Calculated properties

Crystal; Space group; Case; Method; Result
Ag2In2SeS3; C2; Se 3d core level, reference: 2H-NbSe2, in space group 194; DFT (r2SCAN); "BE relative to the VBM 53.65 eV; ΔBE 0.55 eV; ΔBE (initial-state contribution) -0.06 eV; final-state contribution to the CLS 0.60 eV"
CaV2O6; C2/m; V 2p3/2 core level; hybrid DFT (HSE06); BE relative to the VBM 514.11 eV